SevenNet-l3i5 (machine-learned potential) run on CrMoC in Ima2 finished: energy of mixing from Cr2C and Mo2C in the I4/mcm structure = 74.02 meV/atom